First-principles data

TaMoSi (Pnma), (100) slab, 13.6 Å thick layer by BEEF-vdW (remark: doubtful: it includes the strain energy of another functional's geometry) -> surface energy σ 3.16 J m⁻²
BaNdInO4 (P21/c), (100) slab, top layer O, then Ba by DFT (r2SCAN) -> surface energy σ 1.20 J m⁻²
Co3CuN (Pm-3m), (110) slab, top layer a half layer of Co, then CoCuN by DFT (r2SCAN) -> surface energy σ 2.19 J m⁻²
Fe5B2 (Cmmm), (010) surface by r2SCAN+rVV10 -> surface energy σ 3.01 J m⁻²
CmSi2 (I41/amd), (112) surface, ending in Si over Cm by DFT (r2SCAN) -> surface energy σ 0.80 J m⁻²
Fe5Co4Pd (P4/m), (101) slab, 10.4 Å thick layer by hybrid DFT (HSE06) (remark: doubtful: it includes the strain energy of another functional's geometry) -> surface energy σ 2.32 J m⁻²
HoH2 (Fm-3m), (100) surface, ending in half a plane of Ho over 2 H by DFT (r2SCAN) -> surface energy σ 2.06 J m⁻²
MgTa3N4 (P-3m1), (10-11) slab by DFT (r2SCAN) -> surface energy σ 2.18 J m⁻²
RbBa4Sb3O (I4/mcm), (101) slab, top layer a half layer of RbBa2, then Sb by r2SCAN+rVV10 -> surface energy σ 0.68 J m⁻²
Mg2Zn3Ga (P63/mmc), (10-10) surface by DFT (r2SCAN) -> surface energy σ 0.79 J m⁻²
BaPdGe2 (Cmcm), (111) slab by DFT (r2SCAN) -> surface energy σ 0.65 J m⁻²
MgZn3S3Se (P3m1), (11-20) slab, 3.9 Å thick layer by DFT (r2SCAN) -> surface energy σ 0.42 J m⁻²
Fe2Co3Ga (P-3m1), (0001) slab by DFT (r2SCAN) -> surface energy σ 2.52 J m⁻²
Nb2Rh5 (Cmmm), (010) slab by DFT (r2SCAN) -> surface energy σ 2.70 J m⁻²
RbIrTe2 (R-3m), (11-20) slab, 4.1 Å thick layer by SCAN (remark: doubtful: it includes the strain energy of another functional's geometry) -> surface energy σ 0.51 J m⁻²
KLuO2 (R-3m), (10-17) slab by DFT (r2SCAN) -> surface energy σ 0.79 J m⁻²
Al2GeO5 (P-1), (01-2) surface by DFT (r2SCAN) -> surface energy σ 1.44 J m⁻²
Ba16LaAg8Sc7O32 (I4/mmm), (310) slab by DFT (r2SCAN) -> surface energy σ 0.89 J m⁻²
HfFe2Si2 (Pbcm), (110) slab by DFT (r2SCAN) -> surface energy σ 2.10 J m⁻²
Ba2HfO4 (I4/mmm), (001) surface by DFT (r2SCAN) -> surface energy σ 0.59 J m⁻²
SmNiH3 (Cmcm), (001) slab by DFT (r2SCAN) -> surface energy σ 1.02 J m⁻²
ScZrOs2 (Fm-3m), (331) slab by DFT (r2SCAN) -> surface energy σ 2.72 J m⁻²
Y2Au2Pb (P42/mnm), (100) slab, 7.9 Å thick layer by DFT-PBEsol -> surface energy σ 1.25 J m⁻²
CsAgO (I4/mmm), (101) slab, top layer a half layer of Cs, then O by r2SCAN+rVV10 -> surface energy σ 0.40 J m⁻²